1. Pd3Ni2CoTi6 in Cmmm: SevenNet-l3i5 (machine-learned potential) (remark: doubtful: it relaxed to a cell whose proportions differ from the given one's by over 8%) unit-cell volume (Z = 2) 354.4 Å³, volume per atom 14.77 Å³
2. Mn6S4SeTe in Cm: PET-OMat-S (machine-learned potential) (remark: not the ground state) unit-cell volume 582.7 Å³, number of atoms in the cell 24, volume per atom 24.28 Å³
3. K3H2F in P-3m1: PET-MAD-S 1.6 (machine-learned potential) unit-cell volume 125.2 Å³, number of formula units Z 1
4. VMo4S4Se6 in P3m1: r2SCAN+rVV10 (remark: doubtful) unit-cell volume 292.6 Å³, number of atoms in the cell 15, volume per atom 19.51 Å³
5. AlTaO4 in Pbcn: DFT (r2SCAN) unit-cell volume (24 atoms) 240.2 Å³
6. WMo3N4 in P-3m1: DFT (LDA) unit-cell volume 155.2 Å³, number of formula units Z 2
7. KVSe2O8 in C2/m: DFT (r2SCAN) unit-cell volume (Z = 2) 359.5 Å³
8. vulcanite copper(II) telluride: vdW-DF3-opt2 unit-cell volume 89.92 Å³, number of atoms in the cell 4
9. Rh2ZnSn4 in R-3m: DFT (PBEsol) unit-cell volume (hexagonal axes) 429.8 Å³, number of formula units Z 3, volume per atom 20.47 Å³
10. BaAl(BO3)F2 (BABF) in P-62c: DFT (r2SCAN) unit-cell volume (Z = 2) 193.8 Å³
11. ZnPd5Se in P4/mmm: MACE-MPA-0 (machine-learned potential) unit-cell volume (7 atoms) 112.8 Å³, volume per atom 16.11 Å³
12. SrBi2Nb2O9 (strontium bismuth niobate) in Cmc21: r2SCAN0 unit-cell volume (56 atoms) 766.1 Å³
13. SrHgF4 in C2/c: DFT (r2SCAN) unit-cell volume 372.7 Å³, number of atoms in the cell 24
14. Ba3GeN in Pm-3m: DFT (r2SCAN) unit-cell volume 161.8 Å³, number of atoms in the cell 5
15. TiMgLaN3 in Cmcm: DFT (r2SCAN) unit-cell volume 314.2 Å³, number of atoms in the cell 24
16. GaRhLi2 in F-43m: DFT (r2SCAN) unit-cell volume (16 atoms) 209.6 Å³
17. bcc chromium metal: DFT (PBE) unit-cell volume (2 atoms) 23.54 Å³
18. Sb4SeTe5 in C2/m: DFT (r2SCAN) unit-cell volume 679.7 Å³, number of formula units Z 2
19. Cu4Co3Sc2 in Fmmm: DFT (r2SCAN) unit-cell volume 478.1 Å³, number of atoms in the cell 36
20. NbGaSr2O6 in I4/m: hybrid DFT (HSE06) unit-cell volume 243.9 Å³, number of formula units Z 2, volume per atom 12.20 Å³
21. Sc3InO in Pm-3m: vdW-DF3-opt2 unit-cell volume 85.59 Å³, number of formula units Z 1
22. MoGa2 in P63/mmc: DFT (PBEsol) unit-cell volume (Z = 4) 196.3 Å³, volume per atom 16.36 Å³
23. α2-trititanium aluminide: DFT (PBEsol) unit-cell volume 129.1 Å³, number of atoms in the cell 8, volume per atom 16.14 Å³
24. BiCa2NaO in P4/mmm: SOGGA unit-cell volume 106.7 Å³, number of atoms in the cell 5
25. CaRb2H4 in I4/mmm: DFT (r2SCAN) unit-cell volume (Z = 2) 297.2 Å³
26. AsBNP in P3m1: DFT (PBEsol) unit-cell volume (Z = 1) 54.94 Å³
27. Sr6Sn2Si in P-62m: DFT (r2SCAN) unit-cell volume (Z = 1) 331.1 Å³
28. Zn3BeSe4 in R3m: PET-OMat-S (machine-learned potential) unit-cell volume (hexagonal axes) 529.2 Å³, number of formula units Z 3
29. MgCs4P2 in R-3m: r2SCAN+rVV10 unit-cell volume (hexagonal axes) 943.5 Å³, number of formula units Z 3
30. Al4Ir5W in P4/mmm: DFT (r2SCAN) unit-cell volume (10 atoms) 136.7 Å³
31. KPb2NpCl8 in P2/m: r2SCAN+rVV10 unit-cell volume (Z = 1) 377.8 Å³
32. ordered Ba0.5Sr0.5ZrO3 in Amm2: DFT (PBEsol) unit-cell volume (20 atoms) 287.9 Å³